formula; symmetry; system; functional; remark; result
spinel Fe2CdO4; Fd-3m; calculated at 300 K; r2SCAN+U; -; "median phonon mean free path for heat conduction 79 nm; v_median of heat-carrying phonons 3.0 km/s; median phonon lifetime (heat-carrying modes) 21 ps"
orthorhombic MnPtZn2 intermetallic; Pmmn; -; r2SCAN; -; density of states at the Fermi level 0.28 per eV per atom
orthorhombic Be2PN3; Cmc2_1; electrons as charge carriers; HSE06+SOC; -; "thermopower S with 1e+18 carriers/cm³ at 600 K -520 uV/K; thermopower S with 1e+19 carriers/cm³ at 600 K -324 uV/K; thermopower S with 1e+20 carriers/cm³ at 600 K -160 uV/K; thermopower S with 1e+21 carriers/cm³ at 600 K -102 uV/K"
antiferroelectric orthorhombic HfPbO3; -; calculated at 300 K; r2SCAN; -; "upper cut-off frequency enclosing 50% of the integrated spectral thermal conductivity κ(ω) 110 cm⁻¹; upper cut-off frequency enclosing 90% of the integrated spectral thermal conductivity κ(ω) 318 cm⁻¹"
triclinic rubidium gallium tin fluoride RbGaSn2F8; P-1; -; r2SCAN+rVV10; -; formation energy -2.74 eV per atom
tetragonal LaAg4Sn2 intermetallic; P4_2/mnm; -; r2SCAN; -; DOS at the Fermi level (SOC included) 0.44 per eV per atom
orthorhombic cobalt gallium germanide Co3Ga2Ge2; Immm; -; PBEsol+DMFT at 600 K with a fixed double counting, paramagnetic; -; "energy gap from paramagnetic DMFT 0.0 eV; DMFT quasiparticle mass enhancement m*/mb 1.44; DMFT electronic specific heat coefficient per formula unit 13.0 mJ/(mol K²); instantaneous on-site magnetic moment m_inst (DMFT) 1.378 Bohr magnetons; local magnetic moment at long times in dynamical mean-field theory 0.24 Bohr magnetons"
tetragonal rubidium silver gold chloride Rb2AgAuCl6; I4/mmm; -; HSE06; -; theoretical band gap 0.83 eV
trigonal Ni2AgAl3 intermetallic; P3m1; Cu_Ni (6-fold site), 1 of 8 replaced; r2SCAN; -; substitutional energy 0.67 eV
orthorhombic ordered Ba0.125Ca0.875; Immm; -; r2SCAN; -; density 1.87 g/cm^3
rhombohedral sodium niobium oxide Na2Nb4O11; R-3c; -; r2SCAN; -; energy separation between the two highest valence bands 0.00 eV
CuAu-ordered In0.5Ga0.5P; -; (1 1 2) surface, terminated by P over InGa, from the bulk band edges; r2SCAN; -; surface electron affinity (EA) 3.99 eV
trigonal radium strontium selenide Ra2SrSe3; P-3m1; K_Ra; r2SCAN+rVV10 with HSE06 band edges; further charges may be stable; "acceptor ionization energy (0/−1) 0.48 eV; charge-state transition level (0/−1) under the CBM 2.47 eV"
trigonal KGeVCl6; P312; neutral Cl_i, 27-atom supercell, elemental reference states; r2SCAN; -; formation enthalpy -0.49 eV
BaSrAuGa; Amm2; -; r2SCAN; -; theoretical SOC-corrected band gap 0.00 eV
rhombohedral Al2GaBAs4; R3m; -; DD-RSH-CAM; -; theoretical band gap 1.08 eV